Calculated properties

SiO2 (silica) (No. 8) by r²SCAN => spontaneous electric polarisation (Ps) 0.0 μC/cm2, upper bound on the polarization switching barrier 0.0 meV atom⁻¹, upper bound on the polar well depth 0.0 meV atom⁻¹, excess energy of the non-polar reference phase over the polar crystal 0.0 meV atom⁻¹
TeSeO6 (R-3), +2.4% uniaxial strain along [0001] by PET-OMAD-S+D3(BJ) (machine-learned potential) => energy relative to the unstrained structure 3.611 meV atom⁻¹, tension-positive uniaxial stress 4.766 GPa
TiBiTe2 (No. 187) by TM => density of electronic states g(E) within roughly 0.2 eV on either side of the Fermi level 0.656 states/eV per atom, average Fermi velocity 4.053 10⁵ m/s, spin polarisation near the Fermi level 3.16 %, largest local spin magnetic moment μ_spin 0.262 μ_B
V3S2 (No. 139) by r2SCAN+rVV10 => computed band gap 0.00 eV
double perovskite Cs2LiLuCl6 (110), top layer half a plane of Cl, then Cs2LiLuCl2, from the bulk band edges by r2SCAN+rVV10 => E_vac − E_VBM 7.92 eV
Rb5PdPoO2 (No. 123) by r2SCAN+rVV10 => hole effective mass mh* in the (001) plane 4.0 m_0
Na2Tm2B2TeO10 (No. 14), 600 K by r²SCAN => cubic force at classical thermal amplitudes (% of harmonic) 20, 4ph percentage of the scattering rate of heat-carrying modes 17, coherence contribution to lattice thermal conductivity in percent 26
Ni4Pd5 (No. 139) by r²SCAN => ΔEf 0.02 eV per atom
beta-gallium(III) oxide, defect pair of S at the O position and Ti at the Ga position (S_O–Ti_Ga) by r²SCAN => (+/3+) level relative to the valence band maximum 0.38 eV, (0/+) level relative to the valence band maximum 2.84 eV
AgSnBi2Te4 (No. 10) by r²SCAN => ΔEf -0.15 eV per atom
AgGa2AsSe2 (No. 119), Sr at the Ag position (Sr_Ag), optimal growth conditions for forming the defect by r2SCAN+rVV10 with HSE06 band edges => energy of formation for net charge +1 with the electron chemical potential at the VBM 1.20 eV, energy of formation for net charge 0 with the electron chemical potential at the VBM 2.10 eV
C14H12MnN6O6 (No. 14) by r2SCAN+rVV10 => electron effective mass along b 1.8 m_0, electron effective mass along an axis tilted 13 degrees from [101] 12 m_0, effective electron mass at 20° to the c direction 32 m_0
Pb/amorphous SiO2 interface by r²SCAN (remark: a learned potential made the glass) => WF_eff 3.818 eV, work function of the metal surface exposed by separating the interface 3.863 eV, unrelaxed work of adhesion 0.042 J/m²
Pt2SbTe2 (No. 194) by r2SCAN+rVV10 => N(EF) 0.34 per eV per atom
VPtAl2 (P4/mmm) by HISS => lowest Γ-point phonon frequency excluding acoustic modes (imaginary reported as negative) 154.4 cm^-1
Sr2Al3Ge (No. 25) by r²SCAN => main component Vzz of the EFG tensor at Ge -1.77 ×10²¹ V/m², EFG asymmetry (Ge) 0.75, magnitude of the Ge quadrupole coupling constant 8.39 MHz, highest-frequency Ge NQR line 1.33 MHz
cubic Laves phase SrPd2 by r²SCAN => real dielectric function ε1(633 nm) -0.84, imaginary dielectric function ε2(633 nm) 24
Mn0.375Mg0.625Te (No. 186), random mixed crystal by r2SCAN+rVV10 => atomic volume 32.6 Å^3/atom
C12H12Dy2N2O16 (100) (No. 2), top layer H (out of CH2O), then CH, H (out of HN), H, H, half a plane of O, H, N (out of HN), C (out of CH) and C, from the bulk band edges by HSE (remark: 4f levels left out) => E_vac − E_VBM 6.42 eV
HfTa3Co2 (No. 42) by r²SCAN => spectral width of the indefinite-permittivity range 0.00 eV, average interband ε₂ between 800 and 2500 nm 59
Cs4Ga5Al (C2) by r²SCAN => Al 3p orbital occupancy per atom 2.2, band center ε_3p − E_VBM of occupied Al states -2.85 eV
Zr6AlTe2 (No. 189) by r²SCAN => G 49.1 GPa, Young's modulus 129 GPa, Poisson ratio 0.31, mass density 6.92 g/cm3, bulk modulus 113 GPa, universal anisotropy factor AU 0.14
FeMn2TiO6 (R3) by GGA-PBEsol (remark: doubtful: differences from other cells or methods may come from unequal k-meshes, smearings or other settings) => Voigt–Reuss–Hill shear modulus 65.15 GPa, Hill-averaged Young's modulus 173.9 GPa, C11 281.5 GPa, C12 130.9 GPa, C13 121.2 GPa, C33 271.0 GPa
CsRb2Te2 (No. 63) by r2SCAN+rVV10 => average Cs Bader charge 0.75 e, average Rb Bader charge 0.76 e, average Te Bader charge -1.14 e